Simulation summary

| Crystal | Symmetry | Method | Remark | Result |
|---|---|---|---|---|
| cubic BaO3Ru | - | HSE06 | doubtful | total magnetic moment 2.06 μB/formula unit |
| Cu3Sb4Y3 | I-43d | PBE | - | total spin moment 0.00 μB/formula unit |
| ReRu | P-6m2 | r²SCAN | - | magnetic moment per formula unit 0.00 μB |
| Br2Se | R-3 | r2SCAN+D4 | - | total magnetic moment per formula unit 0.00 μB |
| GeScSi | Cmcm | r²SCAN | - | total magnetization 0.00 μB per formula unit |
| P2Se3 | I213 | r²SCAN | - | magnetic moment 0.00 μB per formula unit |
| BaMg12 | I4/mmm | PBEsol | - | total magnetization 0.00 μB per formula unit |
| Cu5InTi2 | P4/mmm | r²SCAN | - | total magnetic moment 0.00 μB/formula unit |
| VWS3Te | P3m1 | PBE+D3(BJ) | another spin order may be lower | magnetic moment 0.66 μB per formula unit |
| Cu2PuRb2S4 | C2/m | r²SCAN | - | total spin moment 0.00 μB per formula unit |
| HSbSrZn | Pmn21 | HSE06 | - | total spin moment 0.00 μB per formula unit |
| Cl6MnNi2 | C2/m | r2SCAN+U+rVV10 | - | magnetic moment 0.00 μB per formula unit |
| GaNiTi | P-62m | r²SCAN | - | net moment per formula unit 0.00 μB |
| Co4Ni4Pt5 | I4/m | r²SCAN | - | magnetic moment 13.20 μB/formula unit |
| Cl4Li2Mg | Fd-3m | PBE | - | total spin moment per formula unit 0.00 μB |
| MnFePtNi9 | P3m1 | optB88-vdW | another spin order may be lower | total magnetic moment per formula unit 11.86 μB |
| Co3O8Te | C2/c | r2SCAN+U+rVV10 | - | net magnetic moment 1.00 μB/formula unit |
| F6PdTi | P312 | r²SCAN | - | total magnetic moment per formula unit 0.00 μB |
| FeNiO2 | P4/mmm | LDA | another spin order may be lower | total magnetic moment per formula unit 5.43 μB |
| HfO6Y3 | P21/m | r²SCAN | - | magnetic moment 0.00 μB per formula unit |
| Ba4N4Ti | P-1 | r2SCANh | - | total magnetic moment 0.00 μB per formula unit |
| HgSiF6 | R-3 | r²SCAN | - | magnetic moment per formula unit 0.00 μB |
| GaSe | Pnnm | PBE | - | total magnetic moment per formula unit 0.00 μB |
| Gd2O6Ru | P212121 | r²SCAN | - | magnetic moment per formula unit 16.00 μB |